r2SCAN meta-GGA gives Nd4PdO7 (space group P-1) an average volume per atom of 15.0 Å³/atom.

r2SCAN meta-GGA gives Ag3PtF8 (space group C222) an average volume per atom of 17.5 Å³/atom.